Computed values

Crystal  Symmetry  Functional  Remark  Result
B3 CaTe  -  r²SCAN+rVV10  -  unit-cell volume 349.6 Å³; number of atoms in the cell 8
AgBa3  Immm  DFT-r2SCAN  -  unit-cell volume 392.7 Å³; number of formula units Z 2
C7H8O2Te  P-1  HSE06+D3  -  unit-cell volume (Z = 2) 396.5 Å³; volume per atom 11.01 Å³
AsClCr  P3m1  rev-vdW-DF2  not the ground state  unit-cell volume 59.54 Å³; number of atoms in the cell 3
Fe-cordierite (Al4Fe2O18Si5)  -  r²SCAN+U  -  unit-cell volume 1585 Å³; number of formula units Z 4
CoFeNiPd  Pmmm  MACE-MPA-0 (machine-learned potential)  -  unit-cell volume (Z = 1) 50.11 Å³
RhZr2  I4/mcm  DFT-r2SCAN  -  unit-cell volume 238.5 Å³; number of atoms in the cell 12
Fe3La2Si4  Cmcm  DFT-r2SCAN  -  unit-cell volume 640.1 Å³; number of formula units Z 4; volume per atom 17.78 Å³
SnSi2O5  P21/c  DFT-r2SCAN  -  unit-cell volume 518.4 Å³; number of formula units Z 4; volume per atom 16.20 Å³
MnO6Si2Zn  C2/c  r²SCAN+U  -  unit-cell volume 461.6 Å³; number of atoms in the cell 40; volume per atom 11.54 Å³
Zn3InMnO6  Cm  PBE+U  -  unit-cell volume (22 atoms) 272.6 Å³
Mg7NiMo16O32  C2  r²SCAN+U  -  unit-cell volume (112 atoms) 1354 Å³
InOF  P21/c  r²SCAN+rVV10  -  unit-cell volume (12 atoms) 161.5 Å³; volume per atom 13.46 Å³
CoRu7  R-3m  SevenNet-0 (machine-learned potential)  -  unit-cell volume (hexagonal axes) 323.1 Å³; number of formula units Z 3
L12 TiPd3  Pm-3m  DFT-PBEsol  -  unit-cell volume 57.78 Å³; number of atoms in the cell 4
Au2InSn  Cm  DFT-r2SCAN  -  unit-cell volume 739.5 Å³; number of formula units Z 8
Ag2PdSc  Pmmn  DFT-r2SCAN  -  unit-cell volume (Z = 2) 137.8 Å³; volume per atom 17.22 Å³
Nb3MoAl4  I4mm  DFT-r2SCAN  -  unit-cell volume (Z = 2) 268.0 Å³
O7Pa2Sr2  Imma  DFT-r2SCAN  -  unit-cell volume (Z = 4) 728.2 Å³
As2InTl  P-4m2  r²SCAN+rVV10  -  unit-cell volume (4 atoms) 116.6 Å³
FePtTa2  P4/mmm  DFT-r2SCAN  -  unit-cell volume (Z = 1) 61.12 Å³
O7Ta2Ti  I-4m2  DFT-r2SCAN  -  unit-cell volume 261.8 Å³; number of atoms in the cell 20
InLiMgO3  Imm2  DFT-r2SCAN  -  unit-cell volume 122.8 Å³; number of atoms in the cell 12
Mn3O6Sc  Ia-3  DFT-r2SCAN  -  unit-cell volume (Z = 8) 872.8 Å³